Simulation summary

crystal	symmetry	method	result
Ag2AuSn4	C2/m	PET-OMat-S (machine-learned potential)	unit cell volume (14 atoms) 350.0 Å³
ordered Al0.5In0.5N	No. 123	DFT (PBE)	unit cell volume (4 atoms) 44.11 Å³
6R-CaSi2	R-3m	PET-OMat-S (machine-learned potential)	unit cell volume (hexagonal axes) 395.5 Å³; number of atoms in the cell 18
Al3BC	No. 62	HSEsol	unit cell volume (20 atoms) 238.2 Å³
Ba3GeS5	Pnma	r2SCAN meta-GGA	unit cell volume (36 atoms) 1019 Å³
Cu2CdSnS4	No. 5	HSE06 hybrid DFT	unit cell volume 344.7 Å³; number of atoms in the cell 16
Sc5Pd2Bi	No. 140	r2SCAN meta-GGA	unit cell volume 689.6 Å³; number of formula units Z 4; volume per atom 21.55 Å³
BaSr7Ga4Nb4O24	No. 156	PBE0	unit cell volume 505.6 Å³; number of formula units Z 1
Hf4NbC2N3	No. 8	PET-MAD-S 1.6 (machine-learned potential)	unit cell volume (20 atoms) 236.2 Å³
GdNiAl	No. 189	r2SCAN meta-GGA	unit cell volume 164.6 Å³; number of formula units Z 3; volume per atom 18.29 Å³
L12 Pd3Pb	-	r2SCAN meta-GGA	unit cell volume 67.48 Å³; number of formula units Z 1
Zn3AsBrCl2	No. 6	r2SCAN meta-GGA	unit cell volume 178.9 Å³; number of atoms in the cell 7
KCaCu2P2	No. 194	r2SCAN meta-GGA	unit cell volume (Z = 2) 246.0 Å³
Mg3SeTe2	Cc	DFT (PBEsol)	unit cell volume 738.2 Å³; number of atoms in the cell 24
Pb2BiTaO6	P4/mmm	PET-OMat-S (machine-learned potential)	unit cell volume (10 atoms) 157.3 Å³
CdZnHg2Te4	No. 111	Stillinger-Weber (force field)	unit cell volume 259.0 Å³; number of atoms in the cell 8
bct In	-	DFT (PBEsol)	unit cell volume (2 atoms) 50.28 Å³; volume per atom 25.14 Å³
BaMoSe4	No. 88	DFT (PBEsol)	unit cell volume (Z = 4) 737.6 Å³
W4SSe7	Cm	SevenNet-l3i5+D3(BJ) (machine-learned potential)	unit cell volume 465.1 Å³; number of formula units Z 2
HfTiV2O8	Cmm2	DFT (PBE)	unit cell volume 262.4 Å³; number of atoms in the cell 24
Al3AsP2	Cmc21	r2SCAN+rVV10	unit cell volume 506.6 Å³; number of formula units Z 4
CsHgInCl6	No. 149	SCAN	unit cell volume 308.1 Å³; number of atoms in the cell 9; volume per atom 34.24 Å³
CaIn2SnBr6	No. 146	r2SCAN+rVV10	unit cell volume (hexagonal axes) 1048 Å³; number of formula units Z 3; volume per atom 34.92 Å³
Y2Ag3AuIn2	No. 115	TM	unit cell volume (Z = 1) 164.0 Å³
Al4Sb3As	No. 215	LAK	unit cell volume 230.8 Å³; number of formula units Z 1
HfTiZr4Si4	No. 83	DFT (PBEsol)	unit cell volume 176.4 Å³; number of atoms in the cell 10
PaBO4	No. 141	r2SCAN meta-GGA	unit cell volume 262.8 Å³; number of atoms in the cell 24
Pb7S2I10	No. 6	DFT (PBE)	unit cell volume (Z = 1) 818.7 Å³
Rb2Ni5Se5	Pmmm	r2SCAN meta-GGA	unit cell volume 252.8 Å³; number of atoms in the cell 12; volume per atom 21.07 Å³
BaRuRhP2	I-4m2	TPSS	unit cell volume 197.6 Å³; number of atoms in the cell 10; volume per atom 19.76 Å³
CdO	No. 194	HSE06 hybrid DFT	unit cell volume (Z = 2) 61.33 Å³
GeP2	Pa-3	r2SCAN meta-GGA	unit cell volume (Z = 4) 212.0 Å³